Crystal & Space group & System & Theory & Surface G0W0 ionization potential [eV] & Electron affinity χ of the lowest-energy surface from G_0W_0 [eV] \\
\hline
BeAu2O3(OH)F & Cmcm & (0 1 0) face & band alignment in G0W0 (on r²SCAN's bands) & 9.63 & 6.17 \\